Crystal	Symmetry	Functional	Result
tetragonal Ag4 F2 O1	I4/mmm, #139	DFT (r2SCAN)	energy above hull 86 meV/atom; cohesive energy 2.95 eV/atom; states at Fermi level 0.10 per eV per atom; unenhanced Sommerfeld coefficient 1.61 mJ/(mol K²); density 7.12 g/cm³
tetragonal Al2 Ga1 V1	I-4m2, #119	DFT (r2SCAN)	energy above hull 10 meV/atom; cohesive energy 3.98 eV/atom; states at Fermi level 0.17 per eV per atom; unenhanced Sommerfeld coefficient 1.56 mJ/(mol K²); density 5.08 g/cm³
triclinic Er1 Ni2 O5 Sc1	P-1, #2	PET-OMat, harmonic, on a structure that the potential relaxed and DFT didn't	ratio of the lowest phonon gap's upper edge to its lower (1 if there is no gap) by a learned potential 1; zero-point energy by a learned potential 58.6 meV per atom; vibrational entropy at 298 K by a learned potential 185.4 J/(mol K)
orthorhombic O7 Se1 Y3	C222_1, #20	DFT (r2SCAN)	energy above hull 118 meV/atom; cohesive energy 5.99 eV/atom; states at Fermi level 0.15 per eV per atom; unenhanced Sommerfeld coefficient 4.0 mJ/(mol K²); density 5.33 g/cm³
tetragonal Hf2 Zr1	I4/mmm, #139	DFT (r2SCAN)	energy above hull 93 meV/atom; cohesive energy 6.06 eV/atom; states at Fermi level 1.37 per eV per atom; unenhanced Sommerfeld coefficient 9.69 mJ/(mol K²); density 10.91 g/cm³; formation energy with spin-orbit coupling 0.074 eV/atom
orthorhombic Ag1 Cu2 La2	Cmmm, #65	DFT (r2SCAN)	energy above hull 3 meV/atom; cohesive energy 3.92 eV/atom; states at Fermi level 0.66 per eV per atom; unenhanced Sommerfeld coefficient 7.75 mJ/(mol K²); density 7.32 g/cm³
rhombohedral Au4 Mg1 Sc3	R-3m, #166	r2SCAN+rVV10, harmonic	ratio of the lowest phonon gap's upper edge to its lower (1 if there is no gap) by r2SCAN 1.84; zero-point energy by r2SCAN 24.4 meV per atom; vibrational entropy at 298 K by r2SCAN 340.0 J/(mol K)
trigonal N2 Ta1 Ti1	P-3m1, #164	PET-OMAD-S (machine-learned potential)	entropy at 298.15 K 74.80 J/(mol K)